At the r2SCAN meta-GGA level, orthorhombic IrLaCa [Pnma] shows an energy above the convex hull of 16 meV per atom, a cohesive energy (E_coh) of 4.92 eV/atom, an electronic density of states at the Fermi level N(EF) of 0.35 per eV per atom, an unrenormalized Sommerfeld coefficient γ0 of 2.46 mJ/(mol K²), a crystal density of 7.67 g/cm^3 and an E_form (SOC) of -0.521 eV/atom. According to r2SCAN meta-GGA, cubic InAgPdHf [F-43m] has an energy above the convex hull of 49 meV per atom, a cohesive energy (E_coh) of 4.34 eV/atom, an electronic density of states at the Fermi level N(EF) of 0.36 per eV per atom, an unrenormalized Sommerfeld coefficient γ0 of 3.40 mJ/(mol K²), a crystal density of 11.59 g/cm^3 and an E_form (SOC) of -0.407 eV/atom. According to PBEsol+DMFT, a (110)-oriented film of ZnTa8 (t ≈ 14 Å, outermost Ta atoms replaced with Nb) has an electronic specific heat coefficient Cel/T of 20.880 mJ/(mol K²). At the PBEsol+DMFT level, orthorhombic Al3Co3TiTa [Pmm2] shows an electronic specific heat coefficient Cel/T of 15.744 mJ/(mol K²). According to r2SCAN+rVV10, Sb10Se3 [R-3m] has a vibrational entropy S_vib at T = 50 K of 112 J/(mol K), a vibrational entropy S_vib at T = 100 K of 266 J/(mol K), a vibrational entropy S_vib at T = 200 K of 468 J/(mol K), a vibrational entropy S_vib at T = 298 K of 593 J/(mol K), a vibrational entropy S_vib at T = 600 K of 816 J/(mol K) and a vibrational entropy S_vib at T = 1000 K of 982 J/(mol K). At the r2SCAN meta-GGA level, YHfCu2Ga2 [P-6m2] shows an energy above the convex hull of 6 meV per atom, a cohesive energy (E_coh) of 4.51 eV/atom, an electronic density of states at the Fermi level N(EF) of 0.42 per eV per atom, an unrenormalized Sommerfeld coefficient γ0 of 6.00 mJ/(mol K²), a crystal density of 8.36 g/cm^3 and an E_form (SOC) of -0.518 eV/atom. At the r2SCAN meta-GGA level, orthorhombic MgB [Fmmm] shows an energy above the convex hull of 18 meV per atom, a cohesive energy (E_coh) of 4.07 eV/atom, an electronic density of states at the Fermi level N(EF) of 0.20 per eV per atom, an unrenormalized Sommerfeld coefficient γ0 of 0.96 mJ/(mol K²) and a crystal density of 2.30 g/cm^3. At the PBEsol+DMFT level, tetragonal HfCo2Ge2 [I4/mmm] shows an electronic specific heat coefficient Cel/T of 9.940 mJ/(mol K²). At the PBEsol, quasi-harmonic to first order, at constant pressure, with the electrons' part, if any level, A15 V3Ge shows a Cp at 300 K (PBEsol) of 96.4 J/(mol K). According to PBEsol+DMFT, rhombohedral NiPdO2 [R-3m] (-0.5% equibiaxial strain in (0001)) has an electronic specific heat coefficient Cel/T of 25.508 mJ/(mol K²). According to r2SCAN meta-GGA, Sc3Co [Immm] has an energy above the convex hull of 35 meV per atom, a cohesive energy (E_coh) of 4.31 eV/atom, an electronic density of states at the Fermi level N(EF) of 0.90 per eV per atom, an unrenormalized Sommerfeld coefficient γ0 of 8.48 mJ/(mol K²) and a crystal density of 4.03 g/cm^3. According to r2SCAN meta-GGA, orthorhombic PtRhNi14 [Amm2] has an energy above the convex hull of 37 meV per atom, a cohesive energy (E_coh) of 4.75 eV/atom, an electronic density of states at the Fermi level N(EF) of 1.07 per eV per atom, an unrenormalized Sommerfeld coefficient γ0 of 40.3 mJ/(mol K²), a crystal density of 10.36 g/cm^3 and an E_form (SOC) of 0.013 eV/atom. At the r2SCAN+rVV10 level, BaAu2SiS4 [I222] shows a vibrational entropy S_vib at T = 50 K of 56.0 J/(mol K), a vibrational entropy S_vib at T = 100 K of 120.0 J/(mol K), a vibrational entropy S_vib at T = 200 K of 216.0 J/(mol K), a vibrational entropy S_vib at T = 298 K of 284.0 J/(mol K), a vibrational entropy S_vib at T = 600 K of 414.4 J/(mol K) and a vibrational entropy S_vib at T = 1000 K of 514.4 J/(mol K). According to r2SCAN meta-GGA, orthorhombic K2La(NO3)5·2H2O [Fdd2] has a vibrational entropy S_vib at T = 50 K of 72 J/(mol K), a vibrational entropy S_vib at T = 100 K of 209 J/(mol K), a vibrational entropy S_vib at T = 200 K of 426 J/(mol K), a vibrational entropy S_vib at T = 298 K of 589 J/(mol K), a vibrational entropy S_vib at T = 600 K of 940 J/(mol K) and a vibrational entropy S_vib at T = 1000 K of 1253 J/(mol K). According to PBEsol+DMFT, monoclinic Fe5B2 [C2/c] has an electronic specific heat coefficient Cel/T of 70.28 mJ/(mol K²). According to r2SCAN, quasi-harmonic to first order, at constant pressure, with the electrons' part, if any, Sc3Se2S2 [C2/m] has a CP (r²SCAN, T = 300 K) of 164.5 J/(mol K). At the r2SCAN meta-GGA level, ScCoAl2 [Cmcm] shows an energy above the convex hull of 29 meV per atom, a cohesive energy (E_coh) of 4.49 eV/atom, an electronic density of states at the Fermi level N(EF) of 0.68 per eV per atom, an unrenormalized Sommerfeld coefficient γ0 of 6.44 mJ/(mol K²) and a crystal density of 4.17 g/cm^3. According to r2SCAN+U, monoclinic MnCoAsO6 [C2/c] has a heat capacity Cv at 50 K of 9.9 J/(mol K), a heat capacity Cv at 100 K of 44.1 J/(mol K), a heat capacity Cv at 200 K of 113.4 J/(mol K), a heat capacity Cv at 298 K of 156.6 J/(mol K), a heat capacity Cv at 600 K of 203.4 J/(mol K) and a heat capacity Cv at 1000 K of 216.0 J/(mol K). At the PBEsol+DMFT level, CrB-type VB shows an electronic specific heat coefficient Cel/T of 1.784 mJ/(mol K²). At the r2SCAN meta-GGA level, cubic GaPtTi6 [Pm-3] shows an energy above the convex hull of 10 meV per atom, a cohesive energy (E_coh) of 5.09 eV/atom, an electronic density of states at the Fermi level N(EF) of 1.07 per eV per atom, an unrenormalized Sommerfeld coefficient γ0 of 20.16 mJ/(mol K²), a crystal density of 7.16 g/cm^3 and an E_form (SOC) of -0.515 eV/atom. At the r2SCAN meta-GGA level, monoclinic Ir2NiMg8 [C2/m] shows an energy above the convex hull of 72 meV per atom, a cohesive energy (E_coh) of 3.18 eV/atom, an electronic density of states at the Fermi level N(EF) of 0.46 per eV per atom, an unrenormalized Sommerfeld coefficient γ0 of 11.8 mJ/(mol K²), a crystal density of 5.52 g/cm^3 and an E_form (SOC) of -0.204 eV/atom. At the r2SCAN+rVV10 level, rhombohedral Sn4As3 [R-3m] shows a vibrational entropy S_vib at T = 50 K of 49.0 J/(mol K), a vibrational entropy S_vib at T = 100 K of 128.8 J/(mol K), a vibrational entropy S_vib at T = 200 K of 236.6 J/(mol K), a vibrational entropy S_vib at T = 298 K of 303.8 J/(mol K), a vibrational entropy S_vib at T = 600 K of 424.2 J/(mol K) and a vibrational entropy S_vib at T = 1000 K of 513.1 J/(mol K). According to r2SCAN meta-GGA, tetragonal Ga3Ir4La2Sb [P-4m2] has an energy above the convex hull of 44 meV per atom, a cohesive energy (E_coh) of 5.54 eV/atom, an electronic density of states at the Fermi level N(EF) of 0.43 per eV per atom, an unrenormalized Sommerfeld coefficient γ0 of 10.2 mJ/(mol K²), a crystal density of 11.64 g/cm^3 and an E_form (SOC) of -0.786 eV/atom. At the r2SCAN meta-GGA level, AcCd5 [P6/mmm] shows an energy above the convex hull of 12 meV per atom, a cohesive energy (E_coh) of 1.76 eV/atom, an electronic density of states at the Fermi level N(EF) of 0.36 per eV per atom, an unrenormalized Sommerfeld coefficient γ0 of 5.16 mJ/(mol K²), a crystal density of 8.68 g/cm^3 and an E_form (SOC) of -0.276 eV/atom.